DFT results

Within optB86b-vdW, NbON [Pca2_1] is found to have a theoretical density of 6.51 g/cm³ and a signed distance to the hull of all other phases (positive above) of 45 meV atom⁻¹. Within r2SCAN+rVV10, MgSiCl [P-3m1] is found to have a theoretical density of 2.03 g/cm³ and an E_coh of 3.59 eV atom⁻¹. K2TlCl3 [Cmmm] was studied in DFT (r2SCAN), where its theoretical density equals 3.55 g/cm³, its signed distance to the hull of all other phases (positive above) equals 37 meV atom⁻¹ and its E_coh equals 3.11 eV atom⁻¹. SiH3Br [P2_1/c] was studied in r2SCAN+rVV10, where its theoretical density equals 2.21 g/cm³, its signed distance to the hull of all other phases (positive above) equals -12 meV atom⁻¹ and its E_coh equals 2.90 eV atom⁻¹. CaS2 [I4/mcm] was studied in r2SCAN+D3, where its theoretical density equals 2.81 g/cm³. Within r2SCAN+rVV10, K2PbS3 [Cc] (no spin) is found to have a theoretical density of 3.52 g/cm³ and an E_coh of 3.22 eV atom⁻¹. Measurements on AlI3 (P21/c) find a density of 3.98 g/cm³ (288 to 298 K). AlI3 [C2/m] was studied in r2SCAN+D4, where its theoretical density equals 4.05 g/cm³. SrZn2Ge2 [P-3m1] was studied in DFT (r2SCAN), where its theoretical density equals 5.32 g/cm³, its signed distance to the hull of all other phases (positive above) equals 178 meV atom⁻¹, its E_coh equals 2.74 eV atom⁻¹ and its density of states at the Fermi energy equals 0.50 per eV per atom.